DFT results

[r2SCAN+rVV10] rhombohedral lead copper iodide PbCuI3 [R3m]: conventional cell volume (hexagonal axes, Z = 3) = 534.0 Å³
[PBEsol] rhombohedral rubidium thallium lead chloride RbTlPb2Cl6 [R3]: conventional cell volume (hexagonal axes, Z = 3) = 998.9 Å³
[r2SCAN+U] Pb2NiMnO6 [R3]: volume of the conventional unit cell (hexagonal axes, 30 atoms) = 356.4 Å³
[r2SCAN] HgIn2Te2Se2 [P2]: unit cell volume = 230.5 Å³, number of formula units Z = 1
[r2SCAN+rVV10] cubic potassium tetrabromomercurate(II) [Fd-3m]: volume of the conventional unit cell (56 atoms) = 2040 Å³
[AM05] ZrSnS4 [Cmmm]: cell volume (Z = 2) = 275.6 Å³, volume per atom = 22.97 Å³
[r2SCAN] tetragonal lithium aluminum tetrafluoride [I-4m2]: cell volume V (12 atoms) = 131.6 Å³
[PET-OMAD-S (machine-learned potential)] HfNb3N4 [Pmmm]: unit cell volume (8 atoms) = 85.69 Å³
[PET-MAD-S 1.6 (machine-learned potential)] monoclinic AsGa4In4Sb7 [Pm]: cell volume V = 498.6 Å³, number of formula units Z = 1, volume per atom = 31.16 Å³
[BEEF-vdW] cubic hafnium zirconium nitride Hf3ZrN [Pm-3m]: unit cell volume = 92.19 Å³, number of formula units Z = 1
[LDA] tetragonal intermetallic HgZnPb2Bi4 [I-4]: unit cell volume = 567.5 Å³, number of atoms in the cell = 16
[MS0] tetragonal strontium calcium zinc chloride SrCaZn2Cl8 [I-4]: unit cell volume = 593.4 Å³, number of atoms in the cell = 24